PtIrGeSi (space group Pmn21) / PBE / unit cell volume: 125.1 Å³ / number of formula units Z: 2
Br₆K₂LaRb (space group R3) / r2SCAN / unit cell volume (hexagonal axes): 1253 Å³ / number of formula units Z: 3
CoIrGeSi3 (space group Cm) / PBEsol / unit cell volume: 172.0 Å³ / number of atoms in the cell: 12
RbO3Br (space group R3m) / PBE / unit cell volume (hexagonal axes, 15 atoms): 297.7 Å³
β-strontium disilicide / RPBE / unit cell volume (Z = 4): 285.8 Å³
Co₂NdP₂ (space group I4/mmm) / r2SCAN / unit cell volume (Z = 2): 149.4 Å³
4H-carborundum (space group P6₃mc) / PET-MAD-S 1.6+D3(BJ) (machine-learned potential) / unit cell volume: 81.97 Å³ / number of formula units Z: 4 / volume per atom: 10.25 Å³
As₃BeMgPSi₂ (space group P1) / HSE03 / unit cell volume: 163.7 Å³ / number of atoms in the cell: 8 / volume per atom: 20.46 Å³
ThNi2Ge2 (space group I4/mmm) / r2SCAN / unit cell volume (Z = 2): 167.6 Å³ / volume per atom: 16.76 Å³
L10 PdPt (space group P4/mmm) / PBEsol / unit cell volume: 29.44 Å³ / number of formula units Z: 1 / volume per atom: 14.72 Å³
AsBa₃ (space group R3̄m) / PBEsol / unit cell volume (hexagonal axes, 12 atoms): 643.9 Å³
CsKBe2Br6 (space group Cm) / mBEEF / unit cell volume: 675.5 Å³ / number of atoms in the cell: 20 / volume per atom: 33.78 Å³